We ran HSE06 hybrid DFT on TiRu₂Al₅ (space group No. 8) and found that its computed band gap is 0.00 eV. We ran HSE06 + spin-orbit coupling on conduction-band electrons in AgInGa₄Te₈ (space group No. 5) and found that its Seebeck coefficient at 600 K (doping 1e+18 per cm³) is -427 μV/K, its Seebeck coefficient at 600 K (doping 1e+19 per cm³) is -240 μV/K and its Seebeck coefficient at 600 K (doping 1e+20 per cm³) is -96 μV/K. We ran r2SCAN meta-GGA on MgCu₅Zn₂ (space group No. 71) and found that its width of hyperbolic range is 0.00 eV and its mean interband ε2 from 800 to 2500 nm is 26. We ran r2SCAN+D3(BJ)-ATM on Mg₂InAl₃O₈ (space group No. 166) (remark: doubtful: it includes the strain energy of another functional's geometry) and found that its formation energy is -2.96 eV per atom. We ran HSE06 hybrid DFT on Li3ErY2Se6 (space group C2/m) (remark: 4f levels left out) and found that its computed band gap is 2.41 eV. We ran r2SCAN+rVV10 on C₁₆H₉F₄IN₄O (space group No. 2) and found that its energy above hull is 389 meV/atom, its cohesive energy is 5.09 eV/atom, its density is 2.07 g/cm³ and its formation energy with spin-orbit coupling is -0.189 eV/atom. When Y₂In (space group No. 62) is calculated with r2SCAN meta-GGA, the electrons per atom (filled shells, Y 4d) is 2.0, the band centre from the Fermi level (filled shells, Y 4d) is -1.44 eV, the electrons per atom (filled shells, In 5s) is 1.2, the band centre from the Fermi level (filled shells, In 5s) is -5.77 eV, the electrons per atom (filled shells, In 5p) is 2.6 and the band centre from the Fermi level (filled shells, In 5p) is -1.71 eV. We ran r2SCAN meta-GGA on a (0001)-oriented zinc gallium sulfide surface (space group No. 160) and found that its surface energy is 0.12 J/m². We ran r2SCAN+U on InV3O8 (space group P1) and found that its shear modulus is 45.3 GPa, its Young's modulus is 123 GPa, its Poisson ratio is 0.35, its density is 4.41 g/cm³, its hydrostatic bulk modulus is 136 GPa and its universal anisotropy index is 0.29. When a (3 1 1̄)-oriented Ca₂NiRuO₆ surface (space group No. 12) (terminated by half a layer of O over half a layer of O and O) is calculated with r2SCAN meta-GGA, the outer atoms move out from slab middle (O) is -0.10 Å. When an oxygen interstitial (Oᵢ) in melt-quenched amorphous Al₂O₃ (average over sites) is calculated with HSE06 hybrid DFT (remark: this method failed its lab check; a learned potential made the glass), the effective correlation energy U (charge 0) is 1.49 eV and the effective correlation energy U (charge -1) is -0.44 eV. We ran r2SCAN meta-GGA on NbZnAl (space group Imma) and found that its elastic constant (C44) is 110 GPa, its elastic constant (C55) is 118 GPa and its elastic constant (C66) is 124 GPa. When NaCuS (space group No. 194) is calculated with TASK, the electron effective mass is 0.23 electron masses. When p-type transport in mercury(II) bromide (space group No. 164) is calculated with r2SCAN + spin-orbit coupling, the Seebeck coefficient at 300 K (doping 1e+18 per cm³) is 578 μV/K, the Seebeck coefficient at 300 K (doping 1e+19 per cm³) is 387 μV/K, the Seebeck coefficient at 300 K (doping 1e+20 per cm³) is 239 μV/K and the Seebeck coefficient at 300 K (doping 1e+21 per cm³) is 144 μV/K. When HfNb₂Ru₅B₂ (space group No. 65) is calculated with r2SCAN meta-GGA, the mean Bader charge (Hf) is 1.74 e, the mean Bader charge (Nb) is 1.31 e, the mean Bader charge (Ru) is -0.75 e and the mean Bader charge (B) is -0.32 e. When dilute tantalum replacing niobium (Ta_{Nb}) in Nb₄N₅ (space group No. 87) is calculated with r2SCAN meta-GGA (remark: with a chemical potential of -2.73 eV for the replaced atom), the heat of solution from its element is -2.90 eV. When Rh₄IrPt₄ (space group No. 139) is calculated with r2SCAN meta-GGA, the absorption of a small sphere in water (400 to 700 nm) is 7.6 μm²/μm³ and the absorption of a small sphere in water (700 to 1350 nm) is 1.6 μm²/μm³. We ran LDA+SOC on TiAg (space group No. 51) (biaxially strained by -2.4% in the (010) plane) and found that its magnetic moment is 0.37 μB per atom. We ran r2SCAN+U on FeZr2F11 (space group Ibam) and found that its hole mass (along b) is 6.2 m_e, its hole mass (along a) is 13 m_e and its hole mass (along c) is 36 m_e. When MnPt5 (space group Cmmm) is calculated with r2SCAN meta-GGA, the interband ε2 (3 eV) is 14 and the interband ε2 (5 eV) is 5.2. We ran PBE0 on Hf on Zr's site next to interstitial O in monoclinic ZrO2 (space group P21/c) and found that its transition level above valence band (+2/0) is 1.37 eV and its transition level above valence band (0/-2) is 2.85 eV. We ran r2SCAN meta-GGA on yttrium orthoscandate (space group No. 185) (300 K) and found that its median free path (heat carriers) is 69 nm, its median speed (heat carriers) is 3.9 km/s and its median lifetime (heat carriers) is 18 ps. When BaV₃O₈ (space group No. 11) (300 K) is calculated with r2SCAN+U, the lattice thermal conductivity within one 100 nm grain (c) is 0.87 W/(m K). When MoMn₃B₄ (space group No. 6) is calculated with r2SCAN meta-GGA, the shear modulus is 183 GPa, the Young's modulus is 438 GPa, the Poisson ratio is 0.20, the density is 6.97 g/cm³, the hydrostatic bulk modulus is 241 GPa and the universal anisotropy index is 0.15. When Sr₂MgAu₄Ge₃ (space group No. 115) is calculated with r2SCAN meta-GGA, the plasma frequency is 4.65 eV, the rms Fermi velocity is 6.62 ×10⁵ m/s, the resistivity times mean free path is 16.3 ×10⁻¹⁶ Ω m², the lowest plasma frequency is 4.48 eV, the highest plasma frequency is 4.73 eV and the resistivity times mean free path along best axis is 15.1 ×10⁻¹⁶ Ω m². When BaSrZnIn (space group F-43m) is calculated with r2SCAN meta-GGA, the reflectance (450 nm) is 63 %, the reflectance (550 nm) is 63 %, the reflectance (633 nm) is 59 % and the reflectance (650 nm) is 59 %. We ran r2SCAN+U on RbMn₃O₈ (space group No. 12) and found that its formation energy is -1.45 eV per atom. We ran r2SCAN meta-GGA on SrDy₂S₄ (space group No. 62) and found that its bulk over shear modulus is 1.85, its longitudinal sound speed is 4.59 km/s, its transverse sound speed is 2.57 km/s, its mean sound speed is 2.86 km/s, its Debye temperature is 294 K and its minimum lattice thermal conductivity is 0.64 W/(m K). When BeGaAlSe4 (space group I-4) (+1.6% biaxial strain in the (001) plane) is calculated with B3LYP+SOC, the lowest optical phonon at the zone centre (negative if imaginary) is 97.82 cm⁻¹. When CaNiAl₃ (space group No. 11) is calculated with r2SCAN meta-GGA, the mean Bader charge (Ca) is 1.29 e, the mean Bader charge (Ni) is -3.35 e and the mean Bader charge (Al) is 0.69 e. When C₂H₅N₃OS (space group No. 14) is calculated with r2SCAN+rVV10, the rms displacement along one axis at 298 K (C) is 0.150 Å, the rms displacement along one axis at 298 K (H) is 0.218 Å, the rms displacement along one axis at 298 K (O) is 0.188 Å, the rms displacement along one axis at 298 K (N) is 0.166 Å and the rms displacement along one axis at 298 K (S) is 0.170 Å. When SrFeF4 (space group C2/c) is calculated with r2SCAN+U, the elastic constant (C44) is 32.8 GPa, the elastic constant (C55) is 30.1 GPa, the elastic constant (C66) is 30.5 GPa, the elastic constant (C15) is -2.4 GPa, the elastic constant (C25) is -0.2 GPa and the elastic constant (C35) is -6.8 GPa.